First-principles data

compound & symmetry & case & functional & result \\
\hline
Mg3ZnO4 & Pm-3m & -3% uniaxial strain along [111] & PBEsol & V/N 9.3 Å3/atom \\
orthorhombic Co$_{2}$N (dicobalt nitride) & Pnnm & - & PBEsol & Debye temperature derived from elastic moduli 560.1 K \\
rhombohedral BaYbAsBr & R3m & - & r2SCAN+rVV10 & Yb atomic magnetic moment μ(Yb) 0.06 μ_B \\
orthorhombic Pt$_{3}$Ag$_{2}$ & Cmcm & - & r²SCAN & heat of formation -0.03 eV per atom \\
MnFe2PdNi2 & P4mm & (110) surface, 7.4 Å film & r²SCAN & calculated band gap 0.00 eV \\
orthorhombic BaY$_{2}$O$_{4}$ (barium yttrium oxide) & Cmcm & 600 K & r²SCAN & lattice thermal conductivity along the a axis 4.6 W/(m·K); lattice thermal conductivity along [010] 2.8 W/(m·K); κ$_{L}$ along c 3.1 W/(m·K) \\
tetragonal Mg$_{5}$PdGa$_{4}$ & P4/mmm & - & r²SCAN & EFG V$_{zz}$ (Pd) 1.28 ×10²¹ V/m²; electric field gradient asymmetry η at the palladium nucleus 0.00; magnitude of C$_{Q}$(Pd) 20.5 MHz; highest zero-field quadrupole resonance frequency of the Pd nuclei 6.14 MHz \\
tetragonal Hf$_{2}$VIn & P4/mmm & substitutional Sn impurity at the vanadium site, 1 out of 8 & PBEsol & DOS within ~0.4 eV of E$_{F}$ 0.968 states/eV per atom; spin polarisation of the electronic states near the Fermi level -2.11 %; M$_{tot}$ per cell 0.522 μ_B; largest on-site spin moment 0.410 μ_B \\